compound; space group; system; theory; result; observed
YScIn2N4; I-4m2; on the lattice of YScGa2N4; r2SCANh; "onset of strong absorption (10 per μm) 4.094 eV; reflectance at 589 nm 21.32 %; refractive index at 589 nm 2.715; extinction coefficient at 589 nm 0.000; refractive index at 193 nm 3.032; extinction coefficient at 193 nm 1.725"; -
calcium plumbate; Pbam; -; r²SCAN; bulk modulus 118 GPa; -
Pt6Y2B; Fm-3m; -; r²SCAN; calculated band gap 0.00 eV; -
ZnCd2SeTe2; I-4m2; -; HSE; volume 31.0 Å³ per atom; -
PtHfSi; Pnma; electron transport; HSE06 with spin–orbit coupling; "Seebeck coefficient at 600 K (doping 1e+18 per cm³) -13 μV/K; Seebeck coefficient at 600 K (doping 1e+19 per cm³) -15 μV/K; Seebeck coefficient at 600 K (doping 1e+20 per cm³) -35 μV/K; Seebeck coefficient at 600 K (doping 1e+21 per cm³) -42 μV/K"; -
VAgOF4; P21/c; -; r²SCAN; "hole Frohlich coupling 11.4; mean longitudinal polar phonon 32 meV"; -
molybdenum nitride trichloride; P-1; two-dimensional crystal, 2 ML; r2SCAN+rVV10; cleavage energy 0.18 J/m²; -
Sn2La6AsSe3; C2/m; -; r2SCAN+rVV10; states at Fermi level with spin-orbit coupling 0.27 per eV per atom; -
Ir2Ba2Si2B; C2/m; -; r²SCAN; "colour CIELAB (L*) 66; colour CIELAB (a*) 5; colour CIELAB (b*) -2; colour CIELAB (C*) 6"; -
L12 niobium trialuminide; -; -; GGA-PBEsol; resistivity at 300 K 28.8 μΩ cm; NbAl3 (I4/mmm): resistivity = 49 μΩ cm (293 K)
orthorhombic perovskite lanthanum gallate; -; T = 300 K; r²SCAN; "median free path (heat carriers) 27 nm; median speed (heat carriers) 2.9 km/s; median lifetime (heat carriers) 9.1 ps"; -
yttrium tetraboride(221); P4/mbm; Y-terminated, with 4 B beneath; r²SCAN; work function 3.81 eV; YB4 (phase not stated): work function = 3.45 eV (1890 K, effective work function, approximate, thermionic emission)
MoSrSiO5(11-1); C2/c; O-terminated, with Mo beneath, from the bulk band edges; r2SCAN+U; surface ionization energy 3.90 eV; -
Cd2Th3C(111); P4132; -; r²SCAN; surface energy 1.07 J/m²; -
ScAgGa; Imm2; -; r²SCAN; "interband ε2 (0.5 eV) 16; interband ε2 (0.75 eV) 34; interband ε2 (1 eV) 34; interband ε2 (1.25 eV) 38; interband ε2 (1.5 eV) 28; interband ε2 (2 eV) 15"; -
MoCr4Ta5; P4/mmm; -; r2SCAN+rVV10; density of states within about 0.2 eV of the Fermi level 0.933 states/eV per atom; -
SnInCuS4; Imma; -; HSE06 with spin–orbit coupling; undoped Seebeck coefficient with scattering by density of states (900 K) -734 μV/K; -
AlAu3Nb12; Pmmm; -; r²SCAN; "states at the Fermi level per eV per atom of its element (Nb 4d) 1.59; states at the Fermi level per eV per atom of its element (Au 5d) 0.31; states at the Fermi level per eV per atom of its element (Al 3p) 0.33"; -
PdSrSi; P-6m2; -; r²SCAN; volume 23.6 Å³ per atom; -
AgBi2O3F; P21/m; -; r2SCAN+rVV10; "field gradient Vzz (Ag) -17.9 ×10²¹ V/m²; field gradient's asymmetry (Ag) 0.04; field gradient Vzz (F) -2.40 ×10²¹ V/m²; field gradient's asymmetry (F) 0.22"; -
Sn4AuIr3; P63/mmc; -; r²SCAN; net magnetic moment 0.00 μB per atom; -
Na3BP2; P21/c; O on the P site, at (0.0, 0.72, 0.36) on a 4e lattice site; r2SCAN with HSE06 band edges; "unpaired electrons (charge +1) 0.00; unpaired electrons (charge 0) 1; unpaired electrons (charge -1) 0.00"; -
cesium thiocyanate; Pnma; H interstitial, growth conditions most conducive to defect formation; r2SCAN+rVV10 with HSE06 band edges; formation energy with Fermi level in mid gap 2.20 eV; -
junction between GaAs and InxAl1−xP (x = 0.4375), (110) orientation, at the in-plane lattice constant of GaAs; -; -; HSE06 with spin–orbit coupling; "hole barrier from the first layer into the second 0.796 eV; calculated first layer's gap 1.30 eV; calculated second layer's gap 2.20 eV"; -